1. TmOI (P4/nmm), O vacancy, in the growth that favours it most: r²SCAN+rVV10 with HSE06 band edges (remark: further charges may be stable) E_f(q = +2, EF = E_VBM) -3.77 eV, E_f(q = +1, EF = E_VBM) -2.37 eV, E_f(q = 0, EF = E_VBM) 0.09 eV
2. ordered Cd0.2Zn0.8Se (#160): r²SCAN+SOC a-axis Seebeck coefficient αa (undoped, T = 900 K) -514 μV/K, Seebeck tensor component Scc at 900 K without doping -783 μV/K
3. rock-salt MgO, pair made of an Al atom occupying a Mg lattice site and an O vacancy: r²SCAN (remark: at or just beyond a band edge in HSE06) E(+1/0) - E_VBM 5.82 eV
4. C13H19F2NO5 (#2): r²SCAN+rVV10 energy above hull (E_hull) 190 meV per atom, cohesive energy 4.61 eV/atom, volumetric mass density 1.43 g/cm^3
5. Ti3Tc–amorphous ZrO2 interface: r²SCAN (remark: a learned potential made the glass) work function Φ of the detached electrode 3.643 eV, unrelaxed Wad 4.208 J/m2
6. La2IrS (#166): r²SCAN+rVV10 DOS at EF with SOC 0.61 per eV per atom, cohesive energy with SOC 6.07 eV/atom
7. Pm-3m PbTiO3(110) on R-3m NaInSe2(10-14): r²SCAN+rVV10 with HSE06 band edges band offset VBM(PbTiO3) − VBM(NaInSe2) -0.683 eV, band offset CBM(PbTiO3) − CBM(NaInSe2) 0.242 eV
8. YPd3Ag2 (Cmmm): r²SCAN average imaginary part of the interband relative permittivity (800–2500 nm) 21